## CaAcAgTe3 [P21/m], Ag vacancy
r2SCAN+rVV10 with HSE06 band edges results
remark: further charges may be stable
ε(-/0) − Ev: 0.09 eV
Ec − ε(-/0): 1.39 eV

## Ca3Zn2Ge3 [No. 63]
r²SCAN results
average QTAIM charge of Ca: 1.36 e
average QTAIM charge of Zn: -0.14 e
average QTAIM charge of Ge: -1.26 e